{"formula": "La2IrO6", "sg": "P21/c", "xc": "r²SCAN", "electron mass 14° off the a-axis [m_0]": 2.2, "electron effective mass along b [m_0]": 4.2, "effective electron mass at 14° to the ab-plane normal [m_0]": 7.0}
{"formula": "C16H18N4O4", "sg": "P-1", "xc": "r²SCAN+rVV10", "electron mass 7° off the a-axis [m_0]": 1.3, "effective mass of electrons (13° from the normal to the a–c plane) [m_0]": 5.5}
{"formula": "C20H16Cd2N10O16", "sg": "P-1", "xc": "r²SCAN+rVV10", "m_e* at 22° from [1−1−1] [m_0]": 12, "m_e* at 33° from [111] [m_0]": 39}
{"formula": "C16H14IN5", "sg": "P21", "xc": "r²SCAN+rVV10", "electron effective mass along b [m_0]": 5.2, "electron mass 3° off the a-axis [m_0]": 5.9}
{"formula": "CaSc2MoO6", "sg": "P1", "xc": "r²SCAN+U", "electron m* at 21° relative to the c axis [m_0]": 2.9, "m_e* at 21° from b [m_0]": 5.6}
{"formula": "LiBeP", "sg": "P4/nmm", "xc": "r²SCAN", "effective mass of electrons in the (001) plane [m_0]": 0.24, "effective electron mass in the c direction [m_0]": 1.4}
{"formula": "K2NaPaSe4", "sg": "P2/m", "xc": "r²SCAN+rVV10", "electron effective mass along b [m_0]": 3.4}
{"formula": "C12H8MnN2Se3Sn", "sg": "P-1", "xc": "r²SCAN+rVV10", "m_e* at 3° from [111] [m_0]": 4.2, "electron m* at 14° relative to the c axis [m_0]": 20}
{"formula": "K3ScSb2S6", "sg": "C2/m", "xc": "r²SCAN+rVV10", "electron mass parallel to the a-axis [m_0]": 0.41, "electron effective mass along b [m_0]": 0.43, "effective electron mass along c* [m_0]": 28}
{"formula": "Li3Cu2F7", "sg": "Cmc21", "xc": "r²SCAN", "electron effective mass along b [m_0]": 13, "effective electron mass in the c direction [m_0]": 16}
{"formula": "SrDyAgSe3", "sg": "P21/m", "xc": "r²SCAN+rVV10", "electron effective mass along b [m_0]": 0.31, "electron mass 5° off the a-axis [m_0]": 0.33, "effective electron mass at 5° to the ab-plane normal [m_0]": 2.0}
{"formula": "Rb2KAlP2", "sg": "Ibam", "xc": "r²SCAN+rVV10", "electron mass parallel to the a-axis [m_0]": 0.21, "electron effective mass along b [m_0]": 0.26, "effective electron mass in the c direction [m_0]": 0.31}
{"formula": "CH6N2OS", "sg": "P21/c", "xc": "r²SCAN+rVV10", "m_e* at 19° from [10−1] [m_0]": 1.9, "m_e* at 3° from [101] [m_0]": 2.1, "electron effective mass along b [m_0]": 3.5}
{"formula": "K2Cr2PuS6", "sg": "C2/m", "xc": "r²SCAN", "electron mass parallel to the a-axis [m_0]": 1.6, "electron effective mass along b [m_0]": 6.7, "effective electron mass along c* [m_0]": 46}
{"formula": "Co3O3(PO4)", "sg": "R3m", "xc": "r²SCAN+U", "effective mass of electrons in the (001) plane [m_0]": 19}
{"formula": "ordered K0.2Na0.8I", "sg": "Immm", "xc": "r²SCAN+rVV10", "electron mass parallel to the a-axis [m_0]": 0.30, "effective electron mass in the c direction [m_0]": 0.30, "electron effective mass along b [m_0]": 0.31}